PBE+D3(BJ) predicts that wurtzite GaAs (P63mc) has a cell volume of 91.62 Å³ and a number of formula units Z of 2.
PET-OMat-S (machine-learned potential) gives Mn$_6$AlGaN$_2$ (#225) a cell volume of 430.8 Å³ and a number of formula units Z of 4.
DFT (PBE) gives RuNiCu$_2$Al$_4$ (#47) a cell volume of 105.0 Å³ and a number of formula units Z of 1.
PET-OMat-S (machine-learned potential) predicts that LaTi$_5$Al$_4$ (#123) has a cell volume of 181.4 Å³ and a number of atoms in the cell of 10.
optB88-vdW gives SrAuCuGe$_2$ (#119) a cell volume of 204.9 Å³ and a number of atoms in the cell of 10.
DFT (PBEsol) gives Mg$_2$ScAg (#99) a cell volume of 81.69 Å³, a number of formula units Z of 1 and a volume per atom of 20.42 Å³.
r2SCAN meta-GGA gives chalcopyrite AgGaSe$_2$ (#122) a cell volume of 397.7 Å³ and a number of atoms in the cell of 16.
DFT (PBE) predicts that LuOF (#166) has a cell volume (hexagonal axes, 18 atoms) of 230.0 Å³.
r2SCAN meta-GGA gives Nb$_3$Cr$_3$N (#227) a cell volume of 1505 Å³ and a number of atoms in the cell of 112.
r2SCAN meta-GGA predicts that Mg$_6$SeO$_5$ (#157) has a cell volume (12 atoms) of 161.8 Å³.
r2SCAN meta-GGA predicts that Sc2ZrIr2 (P-3m1) has a cell volume (5 atoms) of 99.50 Å³.
optPBE-vdW gives InTe (#42) a cell volume of 618.1 Å³ and a number of formula units Z of 8.
r2SCAN meta-GGA gives Ni5Ge2Si3 (C2/m) a cell volume of 253.5 Å³ and a number of atoms in the cell of 20.
Stillinger-Weber (force field) gives Cd$_6$HgSeTe$_6$ (#8) a cell volume of 923.5 Å³, a number of formula units Z of 2 and a volume per atom of 32.98 Å³.
r2SCAN+rVV10 gives Pb$_2$IBr$_5$ (#7) a cell volume of 529.0 Å³ and a number of formula units Z of 2.
r2SCAN meta-GGA gives ScZrNiRu (#216) a cell volume (Z = 4) of 263.4 Å³.
HSE06 hybrid DFT predicts that Na$_2$RuZnC$_6$N$_6$ (#225) has a cell volume of 1189 Å³ and a number of atoms in the cell of 64.
PET-MAD-S 1.6 (machine-learned potential) predicts that Cd4SSe2Te (P4/mmm) has a cell volume of 189.7 Å³, a number of atoms in the cell of 8 and a volume per atom of 23.71 Å³.
r2SCAN meta-GGA predicts that Hf$_3$TaTi$_6$Ir$_2$ (#160) has a cell volume (hexagonal axes, Z = 3) of 634.7 Å³.
rVV10 predicts that Sn2S3Se (C2/m) has a cell volume of 599.3 Å³ and a number of formula units Z of 4.
WC gives LaAu$_2$Ge$_2$ (#139) a cell volume of 206.1 Å³ and a number of formula units Z of 2.
DFT (PBEsol) gives LiCaN (#131) a cell volume of 90.52 Å³ and a number of atoms in the cell of 6.
r2SCAN+rVV10 predicts that Mg$_3$CdSe$_4$ (#121) has a cell volume of 424.5 Å³, a number of formula units Z of 2 and a volume per atom of 26.53 Å³.
DFT-LDA predicts that Ti$_3$Pt$_2$Ga (#123) has a cell volume of 88.04 Å³ and a number of atoms in the cell of 6.
r2SCAN meta-GGA gives Lu7Pt16Cu7BeAl (Imm2) a cell volume (Z = 2) of 1007 Å³ and a volume per atom of 15.74 Å³.
DFT (PBE) gives L12 Ni3Pt (Pm-3m) a cell volume of 48.82 Å³ and a number of formula units Z of 1.
DFT (PBEsol) gives Al$_3$SeS (#10) a cell volume (10 atoms) of 192.5 Å³.
r2SCAN+rVV10 predicts that GeSiTe$_3$ (#2) has a cell volume of 349.7 Å³, a number of atoms in the cell of 10 and a volume per atom of 34.97 Å³.
optB88-vdW gives CsZnAs (P4/nmm) a cell volume (Z = 2) of 172.0 Å³ and a volume per atom of 28.66 Å³.
PET-OMat-S (machine-learned potential) gives Sc$_2$InN$_3$ (#12) a cell volume (Z = 4) of 288.6 Å³ and a volume per atom of 12.02 Å³.
r2SCAN meta-GGA predicts that Ba$_{38}$O$_{39}$ (#87) has a cell volume (154 atoms) of 3305 Å³.
PBE+D3(BJ) predicts that MoSSe (P63mc) has a cell volume of 110.3 Å³ and a number of atoms in the cell of 6.